First-principles data

[r²SCAN+rVV10 with HSE06 band edges] 2H-MoSeS (space group P63mc), S vacancy: zero-phonon line for hole capture in charge state -1 = 1.00 eV, d_FC (hole capture, initial charge state -1) = 0.07 eV, peak emission energy E_em for hole capture at charge -1 (if radiative) = 0.93 eV, emission bandwidth at 300 K for hole capture by a center of charge -1 = 0.14 eV
[r2SCAN] Y3CuSnS7 (space group P63) (remark: signs depend on the cell's orientation): piezoelectric strain tensor component d14 = -2.5 pC/N, piezoelectric strain tensor component d15 = -5.4 pC/N, piezoelectric strain tensor component d31 = -5.9 pC/N, piezoelectric strain tensor component d33 = 17.9 pC/N